crystal  symmetry  system  method  result
Gd2Ni2Al  Immm  (013) surface  r2SCAN meta-GGA  specific surface energy 1.31 J/m^2
SnVO4  Cmmm  -  r2SCAN+U  Pugh's ratio B/G 2.00; longitudinal sound velocity 8.13 km/s; speed of sound (transverse waves) 4.45 km/s; mean acoustic wave velocity 4.96 km/s; characteristic Debye temperature Θ 666 K; minimum lattice contribution to the thermal conductivity 1.9 W/mK